Simulation summary

compound & symmetry & system & functional & result \\
\hline
HgCd₃Te₄ & P-43m & (110) facet, Cd₂Te₂-terminated, with HgCdTe₂ beneath, from the bulk band edges & r2SCAN+rVV10 & surface IP 5.36 eV \\
CsHf₂Br₉ & P2/c & - & r2SCAN+rVV10 & splitting of the top two valence bands 0.00 eV \\